Computed values

DFT-r2SCAN gives intermetallic Pd2ZnBi [P4/mmm, no. 123] an average Bader volume of Pd of 18.1 Å³, an average Bader volume of Zn of 11.9 Å³ and an average Bader volume of Bi of 22.4 Å³.
r²SCAN+rVV10 predicts that rubidium lead cadmium chloride (Rb2PbCdCl6) [Fm-3m, no. 225] has an average Bader volume of Rb of 32.6 Å³, an average Bader volume of Pb of 22.3 Å³, an average Bader volume of Cd of 15.2 Å³ and an average Bader volume of Cl of 34.8 Å³.
DFT-r2SCAN gives Ag3Ga(PO4)2 [C2/m] an average Bader volume of Ag of 17.6 Å³, an average Bader volume of Ga of 6.7 Å³, an average Bader volume of P of 2.7 Å³ and an average Bader volume of O of 12.5 Å³.
r²SCAN+rVV10 gives barium scandium gold antimonide (BaScAu2Sb2) [P-3m1, no. 164] an average Bader volume of Ba of 28.2 Å³, an average Bader volume of Sc of 12.1 Å³, an average Bader volume of Au of 26.9 Å³ and an average Bader volume of Sb of 30.3 Å³.
DFT-r2SCAN gives intermetallic Sr3PtGa3 [C2/m, no. 12] an average Bader volume of Sr of 21.7 Å³, an average Bader volume of Pt of 31.4 Å³ and an average Bader volume of Ga of 31.7 Å³.
DFT-r2SCAN predicts that intermetallic Ca6NiAg2 [P2_1/c, no. 14] has an average Bader volume of Ca of 20.4 Å³, an average Bader volume of Ni of 41.6 Å³ and an average Bader volume of Ag of 57.1 Å³.
r²SCAN+U predicts that magnesium iron palladium oxide (MgFe2PdO6) [R3, no. 146] has an average Bader volume of Mg of 4.5 Å³, an average Bader volume of Fe of 7.8 Å³, an average Bader volume of Pd of 11.0 Å³ and an average Bader volume of O of 12.0 Å³.
DFT-r2SCAN predicts that zirconium chromium antimonide (Zr6CrSb2) [P-62m, no. 189] has an average Bader volume of Zr of 18.5 Å³, an average Bader volume of Cr of 23.5 Å³ and an average Bader volume of Sb of 31.4 Å³.